Calculations on Hf₂TiGe₂ (P4/mbm, #127) with LDA yield an average DOS within approximately ±0.2 eV of the Fermi level of 0.873 states/eV per atom.
Calculations on Ba₃Lu₂YInO₉ (R3, #146) (temperature: 300) with Boltzmann equation in the hybrid HSE06 yield a mean phonon thermal conductivity at 300 K from Boltzmann transport with the HSE06 hybrid functional of 1.77 W m⁻¹ K⁻¹, a lowest principal lattice thermal conductivity (LTC) at 300 K from an HSE06 phonon BTE calculation of 1.71 W m⁻¹ K⁻¹, a HSE06 Boltzmann-transport lattice thermal conductivity anisotropy (highest/lowest direction) at 300 K of 1.11, a mean phonon Γ/ω (HSE06, 300 K) of 4.4 % and a HSE06 coherence fraction κC/(κP + κC) at 300 K of 25 %.
Calculations on Cu₂AuInS₄ (I-42m, #121) with r2SCAN yield an unscreened free-carrier plasma energy ħω_p of 3.34 eV, a minimum principal-axis bare plasma energy ħω_p,min of 3.09 eV, an energy of the lowest plasmon mode of 1.86 eV, a width of the transparency window above the plasmon of 0.63 eV, a solar absorptance of an opaque sample of 55 % and a visible light transmission (VLT) through a 10 nm film of 91 %.
Calculations on CaPS₄ (P-1, #2) with r2SCAN+rVV10 yield an energy of exfoliation of 13.6 meV/Å^2, an exfoliation energy of 57 meV per atom, a depth of the monolayer valence band maximum below the vacuum level of 6.69 eV and a 1L electron affinity of 3.96 eV.
Calculations on InSnF₃ (Cm, #8) with r2SCAN+rVV10 shifted to the HSE06 gap yield a long-wavelength index of refraction of 2.08, an ε_inf of 4.34, a refractive index at a wavelength of 589 nm of 2.23, a birefringence in the long-wavelength limit of 0.138, a birefringence value (Δn) at λ = 589 nm of 0.211 and a photon energy hν at the 1 per micron onset of direct absorption of 3.44 eV.
Calculations on BaRhPdSn₂ (P4/nmm, #129) with r2SCAN yield a Drude plasma frequency in the a direction of 4.4 eV and a c-axis plasma frequency of 3.0 eV.
With r2SCAN+rVV10, we obtain for CaHf₈S₁₆ (P-3m1, #164) a nearest-neighbour bond length d(Hf–S) of 2.50 Å and a nearest-neighbour bond length d(Ca–S) of 2.81 Å.
Calculations on Mg₂NiAs₂ (P6₃/mmc, #194) with r2SCAN yield a CIE L* of 70, a CIELAB a* (+ red, − green) of 2, a color parameter b* of -2 and a chroma C* of 3.
With r2SCAN, we obtain for Sc₂Ni₅GaB₂ (P4/mbm, #127) a wavelength of the reflectance dip of 480 nm and a R at the reflectance dip of 40 %.
Calculations on Sr₂RhO₄ (distrontium rhodate) (I4₁/acd, #142) (at 300 K) with r2SCAN yield a lattice thermal conductivity along the a axis within a single 100 nm grain of 2.7 W m⁻¹ K⁻¹, a lattice thermal conductivity along the b axis within a single 100 nm grain of 2.7 W m⁻¹ K⁻¹ and an intragranular κ_lat along the c axis (grain size 100 nm) of 2.0 W m⁻¹ K⁻¹.
With r2SCAN with HSE06 band edges, we obtain for N on O's site in BaNbSbO6 (P-31c) a (0/-) CTL above the VBM of 2.17 eV and a (0/-) CTL below the CBM of 2.04 eV.
With r2SCAN with HSE06 band edges, we obtain for the Zr(Sc) defect in calcite-type scandium borate (R-3c, #167) (remark: further charges may be stable) a (+/0) CTL above the VBM of 5.32 eV and a (+/0) CTL below the CBM of 0.98 eV.
With r2SCAN, we obtain for YAu₃Ga₂ (Pnma, #62) a V/N of 20 Å^3/atom.
Calculations on the (0 1 1) surface of La₄Cu₂Te₃ (Cmc2₁, #36) with r2SCAN yield a surface energy γ of 0.8 J/m^2.
Calculations on SrAgScTe3 (P21/m) with HSE06 with spin–orbit coupling yield a largest principal value of the undoped σ/τ tensor at 600 K of 0.0022 ×10¹⁸ per Ω m s, a largest principal value of the undoped σ/τ tensor at 900 K of 0.054 ×10¹⁸ per Ω m s, an undoped electrical conductivity over relaxation time along the second principal axis at 600 K of 0.0015 ×10¹⁸ per Ω m s, an undoped electrical conductivity over relaxation time along the second principal axis at 900 K of 0.038 ×10¹⁸ per Ω m s, an electrical conductivity divided by relaxation time (undoped, third-best conducting axis, 600 K) of 0.00052 ×10¹⁸ per Ω m s and an electrical conductivity divided by relaxation time (undoped, third-best conducting axis, 900 K) of 0.013 ×10¹⁸ per Ω m s.
Calculations on LiSr3Bi2H (Pnma) with r2SCAN+rVV10 yield a ⟨V_Bader⟩(Li) of 3.9 Å³, a ⟨V_Bader⟩(Sr) of 21.7 Å³, a ⟨V_Bader⟩(Bi) of 59.2 Å³ and a ⟨V_Bader⟩(H) of 14.3 Å³.
Calculations on GdNi₉In₂ (P4/mbm, #127) with r2SCAN yield a highest magnetic moment on any atom of 7.05 μB, a magnetization of 0.00 T, an absolute spin polarisation at the Fermi level of 0.00 % and an E(lowest non-FM order) − E(FM) of -18 meV per magnetic atom.
Calculations on Zr₆FeP₂ (P-62m, #189) with r2SCAN yield a bulk modulus B0 of 125 GPa.
With r2SCAN, we obtain for Mn₃Ni₂ (P4/mmm, #123) (at 300 K) (remark: metallic, and in good metals electrons carry most of the heat; the lattice part leaves out scattering by electrons, so may be too high) a phonon thermal conductivity (κph) of 13 W m⁻¹ K⁻¹, a lattice thermal conductivity κ_pure of isotopically pure material of 14 W m⁻¹ K⁻¹, a phonon thermal conductivity for a grain size of 100 nm of 10 W m⁻¹ K⁻¹, a lattice contribution to the thermal diffusivity of 4.4 mm²/s, an isochoric volumetric heat capacity of 2.98 MJ/(m³ K) and a heat-capacity-weighted mean anharmonic linewidth relative to frequency (%) of 0.65.
Calculations on CdAlSbPo (R3m) with r2SCAN+rVV10 yield a heat of formation of -0.2 eV per atom.
With LDA, we obtain for chalcopyrite cadmium tin arsenide (+3% uniaxial strain along [110]) a V/N of 27 Å^3/atom.
Calculations on CsRbGd2O4 (P-6m2) with r2SCAN yield a V/N of 18 Å^3/atom.
With r2SCAN, we obtain for Mg6CdZnO8 (P4/mmm) a vibrational free energy F_vib at T = 50 K of 64 meV per atom, a vibrational free energy F_vib at T = 100 K of 63 meV per atom, a vibrational free energy F_vib at T = 200 K of 56 meV per atom, a vibrational free energy F_vib at T = 298 K of 42 meV per atom, a vibrational free energy F_vib at T = 600 K of -39 meV per atom and a vibrational free energy F_vib at T = 1000 K of -202 meV per atom.
With r2SCAN, we obtain for Sr₂InNbO₆ (Fm-3m, #225) a number of 5s electrons per indium atom in filled states of 0.5, an occupied In 5s band centre relative to the VBM of -5.39 eV, a number of 5p electrons per indium atom in filled states of 0.7, an occupied In 5p band centre relative to the VBM of -3.39 eV, a number of 4d electrons per niobium atom in filled states of 2.6 and an occupied Nb 4d band centre relative to the VBM of -3.54 eV.
With r2SCAN, we obtain for Rh₂AuGe (P4/mmm, #123) a bulk modulus B0 of 195 GPa.
With r2SCAN, we obtain for LaNiRhGaSb (P4/nmm, #129) an imaginary part of the dielectric constant due to interband transitions at 0.5 eV of 63, an imaginary part of the dielectric constant due to interband transitions at 0.75 eV of 33, an imaginary part of the dielectric constant due to interband transitions at 1 eV of 29, an imaginary part of the dielectric constant due to interband transitions at 1.25 eV of 23, an imaginary part of the dielectric constant due to interband transitions at 1.5 eV of 19 and an imaginary part of the dielectric constant due to interband transitions at 2 eV of 15.
With HSE06, we obtain for Cu₂HgSiSeTe₃ (Cm, #8) (-2.4% uniaxial strain along [100]) a V/N of 26 Å^3/atom.
With r2SCAN with spin–orbit coupling, we obtain for AgGa₅Te₈ (C2, #5) (remark: The undoped crystal's own electrons and holes change the coefficient by 10 μV/K or more up to 10¹⁸ per cm³ at 300 K, up to 10¹⁹ at 600 K and up to 10²⁰ at 900 K, and the second set's often at heavier doping and lower temperature too. Those values, of which some even have their sign reversed, hang on the gap, and on giving electrons and holes the same relaxation time. r2SCAN usually makes a gap too narrow. HSE06 gives these bands a gap of 0.56 eV) an intrinsic electron or hole concentration at 300 K of 6.9e+16 cm⁻³, an intrinsic electron or hole concentration at 600 K of 2e+18 cm⁻³ and an intrinsic electron or hole concentration at 900 K of 9.4e+18 cm⁻³.
With r2SCAN with HSE06's shift, we obtain for non-crystalline SiC (2.591 g/cm3) (remark: a learned potential made the glass; this method failed a lab check: refractive index) a refractive index (633 nm) of 2.956.
Calculations on BiSc₈S₄ (I4/m, #87) with r2SCAN yield a Bi 6s contribution to N(EF) in states per eV per Bi atom of 0.014, a Bi 6p contribution to N(EF) in states per eV per Bi atom of 0.12, a Sc 3d contribution to N(EF) in states per eV per Sc atom of 0.66 and a S 3p contribution to N(EF) in states per eV per S atom of 0.037.
Calculations on Pd6Pt3Ga (P21/m) with r2SCAN yield a plasma energy ħω_p of 3.43 eV, a root-mean-square Fermi velocity of 2.45 ×10⁵ m/s, a ρ·λ of 12.0 ×10⁻¹⁶ Ω m², a lowest free-carrier plasma energy of 3.30 eV, a largest intraband plasma frequency of 3.58 eV and a ρλ product along the best axis of 10.9 ×10⁻¹⁶ Ω m².
With r2SCAN, we obtain for Ti₂Te₃ (C2/m, #12) a DOS at EF of 0.48 per eV per atom.